When ScV<sub>3</sub>Ru<sub>4</sub> [P4/mmm, no. 123] is calculated with DFT-PBEsol, the bulk modulus is 242 GPa. When ZrTi<sub>2</sub>NiIr<sub>2</sub>Al<sub>3</sub> [Amm2, no. 38] is calculated with DFT-r2SCAN, the interband ε<sub>2</sub> averaged over 800–2500 nm is 36. When Y<sub>2</sub>ZnRhO<sub>6</sub> [P2<sub>1</sub>/c, no. 14] is calculated with DFT-HSE06, the calculated smallest direct band-gap energy E<sub>g</sub>,dir is 1.59 eV. We ran r2SCAN+rVV10 on AgPbUS<sub>4</sub> [Imma, no. 74] and found that its formation enthalpy is -0.95 eV per atom. We ran r2SCAN with HSE06 band edges on the hydrogen interstitial in Ag<sub>2</sub>Zr(SeO<sub>3</sub>)<sub>2</sub>F<sub>2</sub> [Cmce, no. 64] (in equilibrium with the competing phases the host would decompose into) and found that its defect formation energy at the valence band maximum (q = +1) is -0.55 eV and its defect formation energy at the valence band maximum (q = -1) is 4.90 eV. When YScCuAg [P4mm] is calculated with DFT-r2SCAN, the unscreened plasma energy of the conduction electrons is 4.31 eV, the smallest eigenvalue of the unscreened plasma frequency tensor is 3.43 eV, the first (lowest) plasmon energy is 11.78 eV, the plasmonic figure of merit −ε′/ε″ at 633 nm is 0.37, the total solar absorptance of an opaque surface is 39 % and the daylight transmission at 10 nm thickness is 45 %. We ran r2SCAN+rVV10 on DyUSe<sub>4</sub> [C2/m, no. 12] and found that its U spin moment magnitude (with SOC, without 4f moments) is 1.28 μ_B. We ran DFT-r2SCAN on Fe<sub>4</sub>RhPt [F-43m, no. 216] and found that its average volume per atom is 12.8 Å^3/atom. We ran DFT-r2SCAN on BaPt2O6 [P-31m] and found that its ⟨ω<sub>ph</sub>⟩ is 349 cm-1, its Debye temperature from the mean phonon frequency is 670 K, its largest phonon DOS gap is 144 cm-1, its zero-point energy (ZPE) is 65.0 meV atom⁻¹ and its mass-specific isochoric heat capacity at 298 K is 0.275 J/g·K. When HfTiMnNi [P4mm, no. 99] (in the unit cell of HfTiMnRh) is calculated with DFT-HSE06, the lowest ω<sub>opt</sub>(Γ) (< 0 if imaginary) is 114.4 cm-1. When tetragonal TmOI (001) covered by tetragonal CdGeAs<sub>2</sub> (100) is calculated with r2SCAN+rVV10, the work of separation per unit area is 0.204 J/m², the shortest interatomic distance across the interface is 3.44 Å and the interface dipole is 0.0780 eV. When perovskite NdRhO3 [Pnma] is calculated with DFT-r2SCAN, the effective mass of electrons along the crystallographic a axis is 1.6 m_0 and the electron m* (∥ c) is 1.6 m_0.